Computed values

YCe2K3O6 [C2/m] by r2SCAN+U shifted to the HSE06 gap → index of refraction at 589 nm for light polarized perpendicular to the ab-plane 1.81, index of refraction for b-polarized light (589 nm) 1.89, RI at 589 nm (along a) 1.89
LiGeSbTe3 [P3m1] by r2SCAN+rVV10 → electron effective mass for density of states calculations 1.3 m_0, conduction band effective density of states N_c at 300 K 3.7e+19 cm^-3, ΔE to next CB 0.02 eV, hole effective mass m_h* 0.34 m_0, valence-band density-of-states effective mass 1.4 m_0, effective density of states at the valence band edge at 300 K 4.3e+19 cm^-3